First-principles data

Formula & Symmetry & Theory & Result \\
\hline
MnTlSbCl$_{6}$ & P312 & r2SCAN+U+rVV10 & distance to the convex hull 52 meV atom⁻¹; mass density 3.69 g/cm³; ΔH$_{f}$ (incl. SOC) -1.196 eV per atom \\
Sn$_{2}$Ni$_{2}$TiZr & Pm & r2SCAN meta-GGA & distance to the convex hull 14 meV atom⁻¹; E$_{coh}$ 5.02 eV per atom; mass density 7.54 g/cm³; ΔH$_{f}$ (incl. SOC) -0.653 eV per atom \\
WLi$_{6}$KO$_{6}$ & R$\bar{3}$m & r2SCAN+U & distance to the convex hull 15 meV atom⁻¹; mass density 4.33 g/cm³ \\
YbRbBr$_{3}$ & Pnma & r2SCAN+rVV10 & distance to the convex hull 9 meV atom⁻¹; E$_{coh}$ 3.64 eV per atom; mass density 4.87 g/cm³; ΔH$_{f}$ (incl. SOC) -2.108 eV per atom \\